First-principles data

r2SCAN+rVV10 gives tetragonal Ca4Sb2O(001) on an orthorhombic CaBr2(010) substrate an interfacial work of separation of 0.25 J m-2, a shortest nearest-neighbour distance across the interface of 3.12 Å and an interface dipole barrier of -0.47 eV.
DFT (r2SCAN) gives USiAsO (Pmmn) an EFG V_zz (Si) of -1.10 ×10²¹ V/m², a quadrupole asymmetry parameter for silicon of 0.69, an EFG V_zz (As) of -7.19 ×10²¹ V/m², a quadrupole asymmetry parameter for arsenic of 0.35, a magnitude of the As quadrupole coupling constant of 54.0 MHz and a highest zero-field quadrupole resonance frequency of the As nuclei of 27.6 MHz.